Calculations on electron carriers in orthorhombic barium carbonate (Pnma) with r²SCAN with spin–orbit coupling yield a thermoelectric power at 300 K and a carrier density of 1e+18 cm⁻³ of -484 μV K⁻¹, a thermoelectric power at 300 K and a carrier density of 1e+19 cm⁻³ of -288 μV K⁻¹, a thermoelectric power at 300 K and a carrier density of 1e+20 cm⁻³ of -116 μV K⁻¹ and a thermoelectric power at 300 K and a carrier density of 1e+21 cm⁻³ of -30 μV K⁻¹. With r²SCAN with spin–orbit coupling, we obtain for valence-band holes in AgCuCdSiTe4 (I-4) (remark: The undoped crystal's own electrons and holes change the coefficient by 10 μV/K or more up to 10¹⁸ per cm³ at 600 K and up to 10¹⁹ at 900 K, and the second set's often at heavier doping and lower temperature too. Those values, of which some even have their sign reversed, hang on the gap, and on giving electrons and holes the same relaxation time. r2SCAN usually makes a gap too narrow. HSE06 gives these bands a gap of 0.96 eV) a thermoelectric power at 300 K and a carrier density of 1e+18 cm⁻³ of 446 μV K⁻¹, a thermoelectric power at 300 K and a carrier density of 1e+19 cm⁻³ of 255 μV K⁻¹, a thermoelectric power at 300 K and a carrier density of 1e+20 cm⁻³ of 99 μV K⁻¹ and a thermoelectric power at 300 K and a carrier density of 1e+21 cm⁻³ of 38 μV K⁻¹. With r²SCAN with spin–orbit coupling, we obtain for valence-band holes in ordered PbZr0.5Ti0.5O3 (P4mm) a thermoelectric power at 300 K and a carrier density of 1e+18 cm⁻³ of 502 μV K⁻¹, a thermoelectric power at 300 K and a carrier density of 1e+19 cm⁻³ of 305 μV K⁻¹, a thermoelectric power at 300 K and a carrier density of 1e+20 cm⁻³ of 127 μV K⁻¹ and a thermoelectric power at 300 K and a carrier density of 1e+21 cm⁻³ of 34 μV K⁻¹. Calculations on valence-band holes in SnO (tin monoxide) (Pca21) with r²SCAN with spin–orbit coupling yield a thermoelectric power at 300 K and a carrier density of 1e+18 cm⁻³ of 542 μV K⁻¹, a thermoelectric power at 300 K and a carrier density of 1e+19 cm⁻³ of 346 μV K⁻¹, a thermoelectric power at 300 K and a carrier density of 1e+20 cm⁻³ of 164 μV K⁻¹ and a thermoelectric power at 300 K and a carrier density of 1e+21 cm⁻³ of 42 μV K⁻¹. Calculations on valence-band holes in Sc2OSe2 (C2/m) with r²SCAN with spin–orbit coupling yield a thermoelectric power at 300 K and a carrier density of 1e+18 cm⁻³ of 458 μV K⁻¹, a thermoelectric power at 300 K and a carrier density of 1e+19 cm⁻³ of 266 μV K⁻¹, a thermoelectric power at 300 K and a carrier density of 1e+20 cm⁻³ of 115 μV K⁻¹ and a thermoelectric power at 300 K and a carrier density of 1e+21 cm⁻³ of 56 μV K⁻¹. Calculations on valence-band holes in Ba3SrCa2Te6 (C2/m) with HSE06 with spin–orbit coupling yield a thermoelectric power at 300 K and a carrier density of 1e+18 cm⁻³ of 440 μV K⁻¹, a thermoelectric power at 300 K and a carrier density of 1e+19 cm⁻³ of 254 μV K⁻¹, a thermoelectric power at 300 K and a carrier density of 1e+20 cm⁻³ of 102 μV K⁻¹ and a thermoelectric power at 300 K and a carrier density of 1e+21 cm⁻³ of 25 μV K⁻¹. With HSE06 with spin–orbit coupling, we obtain for electron carriers in Sb2Te5 (C2/m) a thermoelectric power at 300 K and a carrier density of 1e+18 cm⁻³ of -364 μV K⁻¹, a thermoelectric power at 300 K and a carrier density of 1e+19 cm⁻³ of -180 μV K⁻¹ and a thermoelectric power at 300 K and a carrier density of 1e+20 cm⁻³ of -56 μV K⁻¹. Calculations on holes in CuAl3P2Se2 (P-4m2) with r²SCAN with spin–orbit coupling (remark: The undoped crystal's own electrons and holes change the coefficient by 10 μV/K or more up to 10¹⁸ per cm³ at 900 K, and the second set's often at heavier doping and lower temperature too. Those values hang on the gap, and on giving electrons and holes the same relaxation time. r2SCAN usually makes a gap too narrow. HSE06 gives these bands a gap of 1.87 eV) yield a thermoelectric power at 300 K and a carrier density of 1e+18 cm⁻³ of 660 μV K⁻¹, a thermoelectric power at 300 K and a carrier density of 1e+19 cm⁻³ of 463 μV K⁻¹, a thermoelectric power at 300 K and a carrier density of 1e+20 cm⁻³ of 273 μV K⁻¹ and a thermoelectric power at 300 K and a carrier density of 1e+21 cm⁻³ of 119 μV K⁻¹. Calculations on valence-band holes in Sb4SiTe7 (P-3m1) with r²SCAN with spin–orbit coupling (remark: The undoped crystal's own electrons and holes change the coefficient by 10 μV/K or more up to 10¹⁸ per cm³ at 300 K, up to 10¹⁹ at 600 K and up to 10²⁰ at 900 K, and the second set's often at heavier doping and lower temperature too. Those values hang on the gap, and on giving electrons and holes the same relaxation time. r2SCAN usually makes a gap too narrow. HSE06 gives these bands a gap of 0.08 eV) yield a thermoelectric power at 300 K and a carrier density of 1e+18 cm⁻³ of 115 μV K⁻¹, a thermoelectric power at 300 K and a carrier density of 1e+19 cm⁻³ of 186 μV K⁻¹ and a thermoelectric power at 300 K and a carrier density of 1e+20 cm⁻³ of 119 μV K⁻¹. Calculations on valence-band holes in ordered CdTe0.875Se0.125 (F-43m) with HSE06 with spin–orbit coupling yield a thermoelectric power at 300 K and a carrier density of 1e+18 cm⁻³ of 467 μV K⁻¹, a thermoelectric power at 300 K and a carrier density of 1e+19 cm⁻³ of 273 μV K⁻¹, a thermoelectric power at 300 K and a carrier density of 1e+20 cm⁻³ of 108 μV K⁻¹ and a thermoelectric power at 300 K and a carrier density of 1e+21 cm⁻³ of 29 μV K⁻¹. Calculations on electron carriers in ordered Sr0.8Ca0.2S (I4/mmm) with HSE06 with spin–orbit coupling yield a thermoelectric power at 300 K and a carrier density of 1e+18 cm⁻³ of -497 μV K⁻¹, a thermoelectric power at 300 K and a carrier density of 1e+19 cm⁻³ of -301 μV K⁻¹, a thermoelectric power at 300 K and a carrier density of 1e+20 cm⁻³ of -120 μV K⁻¹ and a thermoelectric power at 300 K and a carrier density of 1e+21 cm⁻³ of -29 μV K⁻¹. Calculations on electron carriers in Pt5TlAs (P4/mmm) with r²SCAN with spin–orbit coupling (remark: The undoped crystal's own electrons and holes change the coefficient by 10 μV/K or more up to 10²¹ per cm³ at 300 K, up to 10²¹ at 600 K and up to 10²¹ at 900 K, and the second set's often at heavier doping and lower temperature too. Those values hang on the overlap, and on giving electrons and holes the same relaxation time. r2SCAN can close a real gap. HSE06 gives these bands no gap) yield a thermoelectric power at 300 K and a carrier density of 1e+18 cm⁻³ of -2 μV K⁻¹, a thermoelectric power at 300 K and a carrier density of 1e+19 cm⁻³ of -2 μV K⁻¹, a thermoelectric power at 300 K and a carrier density of 1e+20 cm⁻³ of -3 μV K⁻¹ and a thermoelectric power at 300 K and a carrier density of 1e+21 cm⁻³ of -6 μV K⁻¹. With HSE06 with spin–orbit coupling, we obtain for valence-band holes in Ca5Ge2N6 (C2/c) a thermoelectric power at 300 K and a carrier density of 1e+18 cm⁻³ of 613 μV K⁻¹, a thermoelectric power at 300 K and a carrier density of 1e+19 cm⁻³ of 415 μV K⁻¹, a thermoelectric power at 300 K and a carrier density of 1e+20 cm⁻³ of 221 μV K⁻¹ and a thermoelectric power at 300 K and a carrier density of 1e+21 cm⁻³ of 64 μV K⁻¹. With HSE06 with spin–orbit coupling, we obtain for valence-band holes in langasite-type Ba3Ga2Ge4O14 (remark: The holes are so heavy that they may hop rather than move in bands, which the calculation assumes) a thermoelectric power at 300 K and a carrier density of 1e+18 cm⁻³ of 738 μV K⁻¹, a thermoelectric power at 300 K and a carrier density of 1e+19 cm⁻³ of 540 μV K⁻¹, a thermoelectric power at 300 K and a carrier density of 1e+20 cm⁻³ of 344 μV K⁻¹ and a thermoelectric power at 300 K and a carrier density of 1e+21 cm⁻³ of 159 μV K⁻¹. With r²SCAN with spin–orbit coupling, we obtain for holes in Ti(PO4)F (C2/c) a thermoelectric power at 300 K and a carrier density of 1e+18 cm⁻³ of 750 μV K⁻¹, a thermoelectric power at 300 K and a carrier density of 1e+19 cm⁻³ of 552 μV K⁻¹, a thermoelectric power at 300 K and a carrier density of 1e+20 cm⁻³ of 355 μV K⁻¹ and a thermoelectric power at 300 K and a carrier density of 1e+21 cm⁻³ of 171 μV K⁻¹. With r²SCAN with spin–orbit coupling, we obtain for electrons in InTaO3 (C2/m) a thermoelectric power at 300 K and a carrier density of 1e+18 cm⁻³ of -496 μV K⁻¹, a thermoelectric power at 300 K and a carrier density of 1e+19 cm⁻³ of -300 μV K⁻¹, a thermoelectric power at 300 K and a carrier density of 1e+20 cm⁻³ of -128 μV K⁻¹ and a thermoelectric power at 300 K and a carrier density of 1e+21 cm⁻³ of -50 μV K⁻¹.